Calculated properties

[DFT-PBEsol] GdSnAl3 (space group I4mm): volume of the unit cell = 214.8 Å³, number of formula units Z = 2, volume per atom = 21.48 Å³
[MACE-MPA-0 (machine-learned potential)] Ba4Zn2Bi3P (space group Cm): unit cell volume (Z = 2) = 721.9 Å³
[r²SCAN-L] cobalt (Co) (space group Pm-3n): unit cell volume = 87.11 Å³, number of atoms in the cell = 8
[DFT-PBEsol] Ba6MgPbO2 (space group Fm-3m): unit-cell volume (Z = 4) = 1294 Å³
[DFT-HSE06] Heusler Pd2TiSn: unit cell volume = 262.9 Å³, number of atoms in the cell = 16
[MS2] Li6MgI8 (space group Fm-3m): unit-cell volume = 1697 Å³, number of atoms in the cell = 60
[r²SCAN+D3(BJ)] antimony selenide (Sb2Se3) (space group P-3m1): unit cell volume (5 atoms) = 137.5 Å³, volume per atom = 27.49 Å³
[DFT-PBEsol] Ti6CrMn5 (space group Cmmm): volume of the unit cell = 309.0 Å³, number of atoms in the cell = 24